Computed values

When Ca2Rh3IrSb4 in P-4m2 is calculated with r²SCAN, the Poisson ratio is 0.39, the density is 8.37 g/cm³ and the hydrostatic bulk modulus is 102 GPa.